Computed values

Compound, Symmetry, Theory, Remark, Magnetic moment per formula unit [μB]
Ba2 Ir1 O5, Pnma, DFT (r2SCAN), -, 0.00
Al2Se3 (aluminum selenide), Cc, hybrid DFT (HSE06), -, 0.00
Ge1 Ir3 Zn2, P-62m, DFT (r2SCAN), -, 0.00
4H-SrMnO3, P63/mmc, r²SCAN+U, -, 0.00
RbNaLi6Si8O20, P2/m, r²SCAN+rVV10, -, 0.00
Br2 Co2 O5 Sr3, I4/mmm, DFT (PBEsol), doubtful; another spin order may be lower, 3.90
Hf15 Mg16 N32 Pb1, P-4m2, DFT (r2SCAN), -, 0.00
Hf1 S6 Ti1 W1, P312, hybrid DFT (HSE06), another spin order may be lower, 2.00
N3 Ru4 Y8, P4mm, r²SCAN+rVV10, the magnetic order is undecided, 1.52
K3Mn5Al3SbO18, P1, r²SCAN+rVV10, the magnetic order is undecided, 8.00
stibioclaudetite (SbAsO3), -, r²SCAN+D4, -, 0.00
Cu5 O4 Sc1, Pmma, DFT (r2SCAN), -, 0.00
C14 Ge1 Hf21 Sb13 Tl1, R3, DFT (r2SCAN), -, 0.00
Ti2FeIr2CuGa2, P-4m2, vdW-DF-cx, other calculations of this phase find no net moment, 0.94
Ba1 Ge2 Li2 Mg2, R-3m, DFT (PBE), -, 0.00
TaS (tantalum monosulfide), I4_1md, r²SCAN+rVV10, -, 0.00
Co1 Fe2 Ni3 Pt2, C2/m, DFT (PBE), another spin order may be lower, 10.12
Fe1 Mn1 Pt1, Fmm2, WC, -, 0.00
Au1 Hf2, I4/mmm, DFT (r2SCAN), -, 0.00
Ge3 Ni2 Si1 Y3, Fdd2, DFT (r2SCAN), -, 0.00
Ag2 Fe1 Ge1 Se4, Pmn2_1, DFT (r2SCAN), not the ground state, 4.0
Ca1 Co1 O1 S1, P6_3mc, DFT (r2SCAN), -, 0.00
Mo1 O8 W3, Pm-3m, DFT (LDA), "doubtful: a missing or small moment may come from starting with too little spin, or none; another spin order may be lower", 1.50
Ca4 Fe2 Ga1 Mn2 O24 Y4 Zr3, Cc, DFT (r2SCAN), -, 0.00
La1 Mg2 Pd1, Cmcm, DFT (r2SCAN), -, 0.00
YBiCl6, R-3, r²SCAN+rVV10, -, 0.00
Os2 Ta1 Zr1, Pm-3m, DFT (r2SCAN), -, 0.00
Cu1 Lu3 S7 Si1, R3, r²SCANh, -, 0.00
Cu4VO4, C2/m, r²SCAN+U, -, 0.00
F6 Na2 Pd1, P321, DFT (r2SCAN), -, 0.00
FeNi3Ag, Cmcm, DFT (PBEsol), another spin order may be lower, 4.64
As1 Ir1 O6 Rb1, P312, DFT (PBEsol), another spin order may be lower, 1.06